Computed values

Formula	Space group	Case	Functional	Remark	Result
Al4Si3GeP4	Cm, No. 8	-	DSH+SOC	-	calculated band gap 1.60 eV
Pt2CuAl	P2/m, No. 10	+2% uniaxial deformation along [001]	DFT (r2SCAN)	-	lattice constant a 4.408 Å; lattice constant b 2.836 Å; lattice constant c 4.924 Å; density 14.00 g/cm³; mean distance to the nearest neighbour 2.613 Å; shortest distance from Pt to its first shell of neighbours 2.613 Å
MgGa2SiAs4	I-42m, No. 121	positive charge carriers (holes)	r²SCAN with spin–orbit coupling	-	Seebeck coefficient at 900 K (doping 1e+18 per cm³) 663 μV/K; Seebeck coefficient at 900 K (doping 1e+19 per cm³) 472 μV/K; Seebeck coefficient at 900 K (doping 1e+20 per cm³) 283 μV/K; Seebeck coefficient at 900 K (doping 1e+21 per cm³) 131 μV/K
V4MnSi3	I4/mcm, No. 140	-	DFT (r2SCAN)	-	volume 12.7 Å³/atom
Au4Cu2Ga	I4/mmm, No. 139	-	HSEsol	-	calculated band gap 0.00 eV
Fr2NiF6	Fm-3m	+1.5% biaxial strain in the (001) plane	hybrid DFT (HSE06)	-	volume 21.9 Å³/atom
Ca3In12Sn	P4/mmm, No. 123	Mg atom occupying an In lattice site (site 3 of 5), on 1 of 24 sublattice sites	BEEF-vdW	doubtful: it includes the strain energy of another functional's geometry	substitution energy 0.16 eV
SrF2 (strontium fluoride)	-	neutral F vacancy, fluorite-type, net charge 0, unpaired electrons: 1	RPA+ on r²SCAN's orbitals	not checked against measurements	formation energy (against half a free F2 molecule) 6.96 eV
MnZr(AsO4)2	I-4m2, No. 119	-	hybrid DFT (HSE06)	-	sizes of the largest moments within atomic spheres (Mn) 4.32 μB
cubic Laves phase HoAl2	-	-	DFT (r2SCAN)	-	mean Bader basin volume (Ho) 18.0 Å³; mean Bader basin volume (Al) 20.7 Å³
Al3C	R-3m, No. 166	Ge atom occupying an Al lattice site (12-fold site), on 1 of 21 sublattice sites	DFT (r2SCAN)	-	density of states within about 0.4 eV of the Fermi level 0.209 states/eV per atom
YCu2ScTe4	P2/m, No. 10	-	r²SCAN+rVV10	-	shear modulus 25.7 GPa; Young's modulus 65.7 GPa; Poisson ratio 0.28; density 5.98 g/cm³; hydrostatic bulk modulus 49.6 GPa; universal anisotropy index 0.57
CaP2N4	Cc, No. 9	conduction electrons	HSE06 with spin–orbit coupling	-	highest power factor over relaxation time (with a coefficient of at least 100 microvolt per K, 300 K) 15 ×10¹⁰ W/(m K² s)
NiAg2Al4	I4mm, No. 107	-	hybrid DFT (HSE06)	-	density of states within about 0.2 eV of the Fermi level 0.367 states/eV per atom
Hf2Sn3Se10	C2/m, No. 12	freestanding sheet, layer count 2	HSE03	-	surface ionization energy 6.27 eV
CoPt2	Immm, No. 71	AFM ↑↑↓↓	AM05	-	density of states within about 0.4 eV of the Fermi level 1.428 states/eV per atom; largest spin moment on one atom 1.908 μB